Calculated properties

1. ordered PtAl0.75Ga0.25 [Im-3m, #229]: hybrid DFT (HSE06) cell volume V (16 atoms) 232.1 Å³
2. La2Y6Ag3Au [I4mm, #107]: DFT (PBEsol) unit cell volume (Z = 2) 627.3 Å³, volume per atom 26.14 Å³
3. Mg6ZnGa [Pm-3, #200]: r2SCAN+D3(BJ) conventional cell volume 157.1 Å³, number of formula units Z 1
4. GeSi5 [P3m1]: PET-OMAD-S (machine-learned potential) cell volume (6 atoms) 122.5 Å³
5. Pd2CoNiO4 [P2/m, #10]: SevenNet-0 (machine-learned potential) conventional cell volume 95.36 Å³, number of formula units Z 1
6. Al4P2BiSb [Pmm2, #25]: MACE-MPA-0 (machine-learned potential) unit cell volume 203.5 Å³, number of formula units Z 1
7. La2Pt [C2/m, #12]: DFT (r2SCAN) volume of the unit cell 370.0 Å³, number of formula units Z 4
8. VPtNi [P-6m2, #187]: HISS volume of the unit cell (Z = 1) 37.97 Å³
9. ordered TlGaS1.5Se0.5 [P3m1, #156]: PBE+D3(BJ) unit cell volume 199.6 Å³, number of atoms in the cell 8
10. MnSiN2 [Pna21, #33]: DFT (r2SCAN) unit-cell volume 171.2 Å³, number of formula units Z 4
11. BeZnSi2As4 [P1]: DFT (PBEsol) unit-cell volume 482.3 Å³, number of atoms in the cell 24, volume per atom 20.10 Å³
12. Pb5SeTe4 [C2/m]: PET-OMat-S (machine-learned potential) unit cell volume 686.9 Å³, number of atoms in the cell 20
13. GaAl2 [Immm, #71]: DFT (PBE) unit cell volume (Z = 2) 102.5 Å³
14. CdHfN2 [P3m1]: SCAN+rVV10 volume of the conventional unit cell (Z = 1) 53.69 Å³
15. TiPtCu2 [Cmcm, #63]: DFT (PBEsol) unit cell volume 213.0 Å³, number of atoms in the cell 16
16. B2O3 [P3121, #152]: DFT (r2SCAN) cell volume (Z = 9) 946.4 Å³
17. Ir8Pd3Hg3CdGa3Al6 [Pmm2]: DFT (PBEsol) cell volume V 357.4 Å³, number of formula units Z 1
18. TiWMoNi [F-43m, #216]: rSCAN volume of the conventional unit cell (16 atoms) 230.8 Å³
19. In3PAsSb [Cm, #8]: DFT (PBEsol) cell volume V 350.6 Å³, number of formula units Z 2
20. Y3Al3Sn2 [Cmcm]: DFT (r2SCAN) volume of the conventional unit cell (32 atoms) 757.1 Å³, volume per atom 23.66 Å³
21. CaCdTe2 [I-42d, #122]: r2SCAN+rVV10 unit cell volume 623.4 Å³, number of formula units Z 4
22. zinc-blende InSb [F-43m]: RPBE conventional cell volume (Z = 4) 303.0 Å³, volume per atom 37.88 Å³
23. AlSn [P3m1, #156]: rSCAN volume of the unit cell 89.75 Å³, number of atoms in the cell 4
24. Al3SbAs2 [P3m1]: DFT (PBE) conventional cell volume (12 atoms) 308.4 Å³
25. ScGe2 [Cmcm, #63]: DFT (r2SCAN) unit-cell volume (12 atoms) 220.8 Å³
26. Sc2O3 [R-3c]: DFT (PBEsol) volume of the unit cell (hexagonal axes, 30 atoms) 345.3 Å³, volume per atom 11.51 Å³
27. CoNiInSb [Pmma]: DFT-LDA (remark: doubtful) conventional cell volume 129.3 Å³, number of formula units Z 2
28. GdCo2Ni3 [P6/mmm, #191]: DFT (r2SCAN) unit cell volume (6 atoms) 81.06 Å³
29. KLi2(OH)3 [P21/m, #11]: r2SCAN+rVV10 unit cell volume 165.4 Å³, number of formula units Z 2
30. Na2PdBr6 [R-3, #148]: rev-vdW-DF2 unit cell volume (hexagonal axes, 27 atoms) 736.8 Å³
31. Fe6Pd3PtNi4 [P1]: DFT (r2SCAN) unit-cell volume 176.6 Å³, number of formula units Z 1, volume per atom 12.61 Å³
32. CdZnO2 [P3m1, #156]: DFT-LDA unit cell volume 54.04 Å³, number of formula units Z 1